Q: What does r2SCAN give for Ba5HfN4F2 (Amm2)?
A: The effective electron mass in the b direction is 0.45 m0, the electron effective mass along [100] is 0.57 m0 and the conduction-band effective mass along c is 1.2 m0.

Q: What does r2SCAN+U give for CaCrO2I (C2/m)?
A: The effective electron mass in the b direction is 0.68 m0 and the effective electron mass at 5° to the [101] direction is 13 m0.

Q: What does r2SCAN+rVV10 give for AgGaSnSe4 (I-4)?
A: The effective mass of conduction electrons within the a–b plane is 0.16 m0 and the conduction-band effective mass along c is 0.25 m0.

Q: What does r2SCAN+rVV10 give for C6H8CdN10O4 (C2/c)?
A: The electron effective mass at 16° from the normal to the bc plane is 15 m0, the effective electron mass in the b direction is 31 m0 and the electron effective mass in a direction tilted 16 degrees from the c axis is 47 m0.

Task: estimate the r2SCAN+U result for LiPbTiF6 (Cc).
Answer: effective electron mass at 9° to the [101] direction 8.6 m0, effective electron mass in the b direction 25 m0 and effective electron mass at 28° to the [10−1] direction 38 m0

Q: What does r2SCAN+rVV10 give for Cs2Sn2Te2Se (C2/m)?
A: The effective electron mass in the b direction is 1.3 m0, the electron effective mass at 12° from the normal to the bc plane is 1.6 m0 and the electron effective mass in a direction tilted 12 degrees from the c axis is 4.6 m0.

Q: What does r2SCAN give for Sr3CdPdO6 (R-3c)?
A: The effective mass of conduction electrons within the a–b plane is 4.3 m0 and the conduction-band effective mass along c is 5.7 m0.

Task: estimate the r2SCAN+rVV10 result for Tl2Ag2UTe4 (C2/m).
Answer: electron effective mass at 9° from the normal to the bc plane 1.9 m0, electron effective mass in a direction tilted 9 degrees from the c axis 3.6 m0 and effective electron mass in the b direction 4.5 m0

Q: What does r2SCAN give for LiB6O9F (Pna2_1)?
A: The electron effective mass along [100] is 0.95 m0, the conduction-band effective mass along c is 1.2 m0 and the effective electron mass in the b direction is 1.4 m0.

Q: What does r2SCAN give for KHg2PdF8 (P-1)?
A: The effective electron mass at 21° to the [111] direction is 14 m0 and the effective electron mass at 9° to the [1−10] direction is 37 m0.

Task: estimate the r2SCAN+rVV10 result for C18H17NO3S (P-1).
Answer: electron effective mass along [100] 1.3 m0 and effective electron mass at 9° to the [111] direction 29 m0

Q: What does r2SCAN+rVV10 give for lead monoselenide (P6_3mc)?
A: The effective mass of conduction electrons within the a–b plane is 0.21 m0 and the conduction-band effective mass along c is 0.15 m0.
Measurements on PbSe (Fm-3m) find an electron mass of 0.07 m_e (300 K). Measurements on PbSe (NaCl-type, Fm-3m) find an electron mass of 0.048 m_e (density-of-states).

Q: What does r2SCAN+rVV10 give for In2ZrBr2Cl4 (C2/m)?
A: The electron effective mass at 3° from the normal to the bc plane is 1.4 m0, the effective electron mass in the b direction is 2.7 m0 and the electron effective mass in a direction tilted 3 degrees from the c axis is 3.0 m0.

Task: estimate the r2SCAN+rVV10 result for Sr2TeS (P6_3/mmc).
Answer: effective mass of conduction electrons within the a–b plane 0.44 m0 and conduction-band effective mass along c 0.59 m0

Task: estimate the r2SCAN+rVV10 result for C3H14AgClN6OS3 (P-1).
Answer: m_e* (14° from [100]) 2.4 m0, conduction-band effective mass at 11° from the normal to the (001) plane 4.7 m0 and effective electron mass at 14° to the [110] direction 7.4 m0

Q: What does r2SCAN+rVV10 give for HgCdSnSe4 (I-4)?
A: The effective mass of conduction electrons within the a–b plane is 0.11 m0 and the conduction-band effective mass along c is 0.13 m0.